Simulation summary

| Compound | Symmetry | Case | Theory | Remark | Result | experiment |
|---|---|---|---|---|---|---|
| Na2Mn(CO3)(PO4) | P21/m | - | r²SCAN+U | - | m*_DOS (electrons) 3.1 m_0; effective density of states for electrons at T = 300 K 1.4e+20 cm⁻³; CB1–CB2 separation within the CBM spin channel 0.19 eV; opposite-spin CB edge relative to the overall CB minimum 2.49 eV; effective hole mass 4.2 m_0; density-of-states mass md* for holes 5.9 m_0 | - |
| calcium titanium oxide (CaTiO3) | R-3 | - | r2SCAN | - | minimum optical phonon frequency ω_min at the Γ point (imaginary modes negative) 189.9 cm⁻¹; direction-averaged optical dielectric constant 4.357; n∞ (orientational average) 2.087; signed birefringence (nε − nω) -0.225 | CaTiO3 (Pnma): electronic permittivity 6 (300 K); CaTiO3 (perovskite, Pnma): refractive index 2.34 (natural mineral), size of the birefringence 0.017 (at 589 nm) |
| Hf2Se7Ta2Te | Pm | - | r²SCAN+D3(BJ) | - | lattice parameter a 6.311 Å; b lattice parameter 3.645 Å; lattice parameter c 12.68 Å | - |
| Ge2O6Ti | P-31m | in the ZrGe2O6 lattice | r²SCANh | - | calculated smallest direct gap 3.345 eV | - |
| Zr2TiVS8 (zirconium titanium vanadium sulfide) | P-3m1 | pressurized to 4 GPa | PBEsol+DMFT | - | largest long-lived d-shell local moment in the paramagnetic state 0.888 Bohr magnetons; maximum instantaneous local moment of a d shell 1.910 Bohr magnetons; ratio of the quasiparticle effective mass to the band mass 1.797 | - |
| Br2N3S2V | P-1 | neutral bromine-site vacancy (1-fold site), calculated in a cell of 32 atoms | PBEsol+DMFT | - | largest long-lived d-shell local moment in the paramagnetic state 1.071 Bohr magnetons; maximum instantaneous local moment of a d shell 1.847 Bohr magnetons | - |
| HgSe4 (mercury selenide) | P3121 | temperature: 600, bands: hse06, carriers: electrons, doping: 19 | strained cells' stresses (r²SCAN+rVV10) | - | longitudinal elastic modulus (AMSET input) 41 GPa | - |
| ω-titanium | - | at T = 600 K | r2SCAN | - | median mean free path of heat-carrying phonons 12 nm; median group velocity of heat-carrying phonons 3.3 km/s; median phonon lifetime (heat-carrying modes) 3.7 ps | - |
| NaPbScF6 (sodium lead scandium fluoride) | P-31c | - | HSE06 | - | calculated VBM–CBM gap 6.67 eV | - |
| AlGa4InO12Sc2 | C2 | - | PBEsol | - | calculated smallest direct gap 2.842 eV | - |
| Cu7GaSi2 (copper gallium silicide) | I4/mmm | substitutional lead impurity at the gallium site, 1 of 5 replaced | PET-OMat-S (machine-learned potential) | - | substitution energy 1.04 eV | - |
| RbCu2VS4 | Ama2 | Ba on Rb's site, in the growth that favours it most | r²SCAN with HSE06 band edges | further charges may be stable | E_f(q = +1, EF = E_VBM) -1.01 eV; E_f(q = 0, EF = E_VBM) 0.50 eV | - |